Calculated properties

Within r²SCAN, O8SSeTe2 in No. 8 is found to have a unit cell volume (24 atoms) of 365.5 Å³ and a volume per atom of 15.23 Å³.

Within PET-OMat-S (machine-learned potential), NiB4 in R-3m is found to have a unit cell volume (hexagonal axes) of 109.4 Å³, a number of atoms in the cell of 15 and a volume per atom of 7.296 Å³.

Within GGA-PBEsol, Pd2CuGe in Pmmn is found to have a unit cell volume (8 atoms) of 109.4 Å³ and a volume per atom of 13.67 Å³.

GaIn2P2Sb in No. 156 was studied in r²SCAN, where its unit cell volume (6 atoms) equals 160.3 Å³ and its volume per atom equals 26.72 Å³.

Within r²SCAN, Al4FeLa in No. 51 is found to have a unit cell volume of 222.1 Å³ and a number of formula units Z of 2.

B2CaIr2 in No. 70 was studied in r²SCAN, where its unit cell volume equals 586.0 Å³ and its number of atoms in the cell equals 40.

Within GGA-PBEsol, Mn2Ti Laves phase is found to have a unit cell volume (Z = 4) of 146.2 Å³.

CaCl6Cr in No. 148 was studied in LDA, where its unit cell volume (hexagonal axes) equals 511.5 Å³ and its number of atoms in the cell equals 24.

Within GGA-PBEsol, Cu3SbTe4 in No. 31 is found to have a unit cell volume of 433.3 Å³ and a number of atoms in the cell of 16.

GePdSe in No. 29 was studied in r2SCAN+rVV10, where its unit cell volume equals 222.0 Å³ and its number of formula units Z equals 4.

vacancy-ordered double perovskite Cs2SnCl6 in Fm-3m was studied in TPSS, where its unit cell volume equals 1271 Å³, its number of formula units Z equals 4 and its volume per atom equals 35.31 Å³.

Within GGA-PBEsol, CdCu2SeSnTe3 in No. 8 is found to have a unit cell volume of 447.9 Å³, a number of atoms in the cell of 16 and a volume per atom of 28.00 Å³.

Within r2SCANh, Na2InIrS4 in R-3m is found to have a unit cell volume (hexagonal axes, 24 atoms) of 460.8 Å³ and a volume per atom of 19.20 Å³.

Within MACE-MPA-0 (machine-learned potential), CuNbSe3 in No. 12 is found to have a unit cell volume (40 atoms) of 941.2 Å³.

AgCsMgSe2 in No. 67 was studied in SevenNet-0 (machine-learned potential), where its unit cell volume (20 atoms) equals 638.9 Å³.

CaLaP2Pt2 in No. 187 was studied in r²SCAN, where its unit cell volume (Z = 1) equals 123.1 Å³.

Within GGA-PBEsol, Cu2O4Zn in No. 141 is found to have a unit cell volume (Z = 4) of 304.9 Å³.

Within r²SCAN, Al2Cs2H6O7 in No. 41 is found to have a unit cell volume of 877.2 Å³ and a number of formula units Z of 4.

HfZrN2 in P4/mmm was studied in optB88-vdW, where its unit cell volume (4 atoms) equals 48.04 Å³.

Within GGA-PBEsol, Cu3Ni in No. 123 is found to have a unit cell volume (4 atoms) of 44.52 Å³.

ordered Sr3Sb1.5As0.5 in No. 14 was studied in r2SCAN+rVV10, where its unit cell volume (20 atoms) equals 785.6 Å³.

Within vdW-DF3-opt2, ruthenium oxide in No. 205 is found to have a unit cell volume of 113.9 Å³ and a number of formula units Z of 4.

Within r2SCAN-L, Cu3Ga in No. 225 is found to have a unit cell volume of 198.9 Å³ and a number of atoms in the cell of 16.

OSiSr3 in No. 185 was studied in HSE, where its unit cell volume equals 780.6 Å³ and its number of atoms in the cell equals 30.

MgO2Zn in No. 31 was studied in AM05, where its unit cell volume equals 96.06 Å³ and its number of formula units Z equals 2.

KNiO2 in No. 12 was studied in r2SCAN+U+rVV10, where its unit cell volume (Z = 2) equals 92.88 Å³.

Within r²SCAN, Ag3Hf2Pd in No. 99 is found to have a unit cell volume (6 atoms) of 107.3 Å³.

Nb3Sb in I-42m was studied in r²SCAN, where its unit cell volume equals 616.0 Å³ and its number of formula units Z equals 8.

Within LDA, ordered Mg0.5Zn0.5Se in No. 156 is found to have a unit cell volume of 93.47 Å³ and a number of atoms in the cell of 4.

AuPtTi in No. 129 was studied in r2SCAN+SOC, where its unit cell volume equals 96.63 Å³ and its number of atoms in the cell equals 6.

Within r2SCAN+U, Fe2Li2NiO5 in No. 12 is found to have a unit cell volume (Z = 4) of 388.8 Å³.

SbSe4Ta in No. 65 was studied in GGA-PBE, where its unit cell volume (Z = 2) equals 333.6 Å³.